Simulation summary

DFT-PBE run on rutile hafnium oxide finished: unit-cell volume = 76.14 Å³, number of atoms in the cell = 6
PET-OMat-S (machine-learned potential) run on AlGa₄N₄P (Cm, No. 8) finished: conventional cell volume (Z = 2) = 259.5 Å³
r2SCAN+U+rVV10 run on Mn₂WBr₇ (C2/m, No. 12) finished: cell volume V = 1144 Å³, number of formula units Z = 4
SevenNet-l3i5 (machine-learned potential) run on TlZn₂I₅ (C2, No. 5) finished: cell volume V (Z = 2) = 731.5 Å³, volume per atom = 45.72 Å³
PBE+D3(BJ) run on TiSnSe₄ (P2/m, No. 10) finished: cell volume V = 139.5 Å³, number of formula units Z = 1, volume per atom = 23.26 Å³
DFT-r2SCAN run on Mg₆GaAl (Amm2, No. 38) finished: conventional cell volume = 329.4 Å³, number of formula units Z = 2
DFT-r2SCAN run on SrNiPdSi (R3m) finished: volume of the conventional unit cell (hexagonal axes) = 238.1 Å³, number of atoms in the cell = 12, volume per atom = 19.84 Å³
DFT-PBEsol run on Ca₅SeS₃Te (Cm, No. 8) finished: unit cell volume (20 atoms) = 494.2 Å³, volume per atom = 24.71 Å³
DFT-PBEsol run on iron palladium (P6₃/mmc, No. 194) finished: cell volume = 52.98 Å³, number of formula units Z = 2
r2SCAN+rVV10 run on BiMg₃O₅ (P6₃/mmc, No. 194) finished: conventional cell volume = 223.2 Å³, number of atoms in the cell = 18
DFT-HSE06 run on MoN (P63/mmc) finished: conventional cell volume (8 atoms) = 78.11 Å³, volume per atom = 9.764 Å³
r2SCAN+D3(BJ) run on Ga3AlSe2S2 (P3m1) finished: volume of the conventional unit cell = 183.6 Å³, number of formula units Z = 1, volume per atom = 22.95 Å³
rev-vdW-DF2 run on AgSbNCl (R3m, No. 160) finished: cell volume (hexagonal axes) = 223.4 Å³, number of formula units Z = 3, volume per atom = 18.61 Å³
MACE-MPA-0 (machine-learned potential) run on In₃As₂Sb (P3m1, No. 156) finished: cell volume (Z = 1) = 191.3 Å³, volume per atom = 31.88 Å³
DFT-HSE06 run on Si₂ClF₅ (I4mm, No. 107) finished: unit cell volume (Z = 2) = 354.6 Å³
HSE06+D3 run on C3N2H4I (C2/m) finished: unit cell volume = 511.7 Å³, number of formula units Z = 4
PBE+D3(BJ) run on tantalum disulfide (R-3m, No. 166) finished: cell volume (hexagonal axes) = 171.1 Å³, number of atoms in the cell = 9
PET-OMAD-S (machine-learned potential) run on CdHg₃Te₄ (R3m, No. 160) finished: unit-cell volume (hexagonal axes) = 829.1 Å³, number of formula units Z = 3
DFT-r2SCAN run on Sc₃Sn (Pmmn, No. 59) finished: unit cell volume = 182.2 Å³, number of atoms in the cell = 8
DFT-HSE06 run on yttrium niobate (P2/c, No. 13) finished: conventional cell volume = 145.8 Å³, number of formula units Z = 2
PET-OMAD-S (machine-learned potential) run on Ga4Al2AsSb5 (C2) finished: unit cell volume = 663.2 Å³, number of formula units Z = 2
optB86b-vdW run on PbSe3 (P21/m) finished: cell volume (8 atoms) = 233.3 Å³
revPBE+D3 run on cubic Laves phase LaAl2 (Fd-3m) finished: cell volume V = 511.4 Å³, number of atoms in the cell = 24, volume per atom = 21.31 Å³
vdW-DF2 run on Cu₂HgSiS₄ (I-42m, No. 121) finished: cell volume V = 345.4 Å³, number of atoms in the cell = 16